Simulation summary

| Compound | Space group | Case | Theory | Remark | Result |
|---|---|---|---|---|---|
| As6 O11 Sr2 | P1 | - | hybrid DFT (HSE06) | - | calculated band gap 4.26 eV |
| Cu3 Ti1 | Fm$\bar{3}$m | - | EAM (force field) | without LO-TO splitting | highest-frequency Γ mode without LO–TO splitting 262 cm^-1 |
| Mg2 Ni12 P7 | P$\bar{3}$ | - | DFT (r2SCAN) | - | density of states at the Fermi level 0.67 per eV per atom |
| Al3 Cu2 Y1 | P6/mmm | strained +3% in shear between [0001] and [11$\bar{2}$0] | MACE-MPA-0 (machine-learned potential) | - | lowest q = 0 optical phonon frequency ν$_{opt}$ (minus sign if imaginary) 117.1 cm^-1 |